Pd₃FeZn₂ in P4/mmm | HSEsol (remark: doubtful: the run may have ended in a false, metastable or unconverged electronic or spin state) | lowest zone-center optical phonon frequency (negative if imaginary) -157.2 cm⁻¹
Ta₈Ru₃In in P4/mmm | GGA-PBEsol | lowest zone-center optical phonon frequency (negative if imaginary) 42.86 cm⁻¹
Pb₂ZnSe₂Te in P3̄m1 | GGA-PBEsol | lowest zone-center optical phonon frequency (negative if imaginary) 14.96 cm⁻¹
Na₂MgSiS₄ in I4̄2m | r²SCAN | lowest zone-center optical phonon frequency (negative if imaginary) 75.08 cm⁻¹